At the GFN1-xTB (tight binding) level, CSi7 (space group #146) shows a unit cell volume (hexagonal axes, Z = 3) of 416.0 Å³ and a volume per atom of 17.33 Å³.
At the PBE level, FeSrGe (space group #63) shows a unit-cell volume (Z = 8) of 583.4 Å³.
At the PBEsol level, CdSrBaSb2 (space group #36) shows a volume of the conventional unit cell of 682.5 Å³, a number of atoms in the cell of 20 and a volume per atom of 34.12 Å³.
According to PBE+D3(BJ), CdHg3Cl8 (space group P-42m) has a unit cell volume of 334.5 Å³ and a number of formula units Z of 1.
At the PBEsol level, Cu5Ag (space group #65) shows a unit cell volume of 147.0 Å³ and a number of atoms in the cell of 12.
At the SevenNet-l3i5 (machine-learned potential) level, WV2C2 (space group #36) shows a volume of the unit cell of 208.3 Å³, a number of formula units Z of 4 and a volume per atom of 10.42 Å³.
At the PET-OMAD-S (machine-learned potential) level, body-centered cubic Au shows a cell volume V (2 atoms) of 33.96 Å³.
According to OFR2, CuPt-ordered Ga2AsP has a volume of the unit cell (hexagonal axes) of 254.3 Å³, a number of formula units Z of 3 and a volume per atom of 21.19 Å³.
According to r²SCAN+rVV10, Sr3InN (space group C2/m) has a unit cell volume (Z = 4) of 660.6 Å³.
At the PBEsol level, SnLi2Cs2O4 (space group #12) shows a unit cell volume of 265.9 Å³ and a number of formula units Z of 2.
According to rVV10, ZrW2MoS6Te2 (space group #44) has a unit cell volume of 518.5 Å³ and a number of atoms in the cell of 24.
According to PET-OMat-S (machine-learned potential), CuTaTi2 (space group #139) has a volume of the conventional unit cell (16 atoms) of 258.9 Å³ and a volume per atom of 16.18 Å³.
At the r²SCAN+U level, NiKRb2F6 (space group #139) shows a volume of the conventional unit cell of 331.8 Å³ and a number of atoms in the cell of 20.
According to PBEsol, ZrSe2 (space group #61) has a unit cell volume (Z = 8) of 531.9 Å³.
According to GAM, ZnAgCu5O8 (space group #71) has a conventional cell volume (Z = 2) of 415.1 Å³.
At the PET-OMAD-S (machine-learned potential) level, NiMoTi2 (space group #123) shows a conventional cell volume (Z = 1) of 56.89 Å³.